Simulation summary

| Crystal | Method | Remark | Result |
|---|---|---|---|
| amorphous Ge7Se69Te24 | r²SCAN | a learned potential made the glass | ε_s 12.087 |
| a-HfAlLaOxNy (Hf:Al:La = 50:29:21, O:N = 89:11) | r²SCAN | a learned potential made the glass | ε_s 19.057 |
| a-As0.21Se0.79 | r²SCAN | a learned potential made the glass | ε_s 8.811 |
| amorphous In13Se87 | r²SCAN | - | ε_s 12.423 |
| a-Si–Te–S (10 at.% Si, 50 at.% Te and 40 at.% S) | r2SCAN+rVV10 | a learned potential made the glass | ε(0) 29.5 |
| amorphous Al50Si25Y25 oxide | r²SCAN | a learned potential made the glass | ε_s 9.101 |
| a-Hf0.31Al0.29Ti0.26Ta0.14O1.925 | r²SCAN | a learned potential made the glass | ε_s 17.685 |
| amorphous Si88La7Zr5 oxide | r²SCAN | a learned potential made the glass | ε_s 5.191 |
| a-Al0.61Ti0.17Zr0.15Si0.07O1.695 | r²SCAN | a learned potential made the glass | ε_s 12.150 |
| a-Si0.63Al0.17Ca0.1Ge0.1O1.815 | r²SCAN | a learned potential made the glass | ε_s 5.70 |
| a-Zn0.57Ga0.43O1.215 | r²SCAN | a learned potential made the glass | ε_s 11.8 |